Formula & Space group & Functional & Result \\
\hline
CoPd2PtTe6 & R-3 & AM05 & volume of the unit cell (hexagonal axes, Z = 3) 668.4 Å³ \\
half-Heusler TiPtGe & F-43m & r2SCAN & volume of the unit cell 210.6 Å³; number of atoms in the cell 12 \\
BaPoI & P4/nmm & r2SCAN+rVV10 & volume of the unit cell (6 atoms) 239.9 Å³ \\
half-Heusler SnIrTa & - & r2SCAN+rVV10 & volume of the unit cell (Z = 4) 235.6 Å³ \\
GaCuZr6 & Pm-3 & TM & volume of the unit cell 160.2 Å³; number of formula units Z 1 \\
ordered GeS0.2Se0.2Te0.6 & Cm & PBE & volume of the unit cell (20 atoms) 513.8 Å³ \\
bromine trichloride (BrCl3) & P21 & HSE06+D3 & volume of the unit cell (8 atoms) 220.0 Å³; volume per atom 27.50 Å³ \\
Al2CuNi9 & P4/mmm & r2SCAN & volume of the unit cell (12 atoms) 130.6 Å³ \\